Calculated properties

According to r²SCAN+rVV10, tetragonal Co1 O2 Rb5 Se1 in P4/mmm, #123 has a Co–O nearest-neighbor distance of 1.73 Å, a Rb–O nearest-neighbor distance of 2.76 Å and a Rb–Se nearest-neighbor distance of 3.65 Å.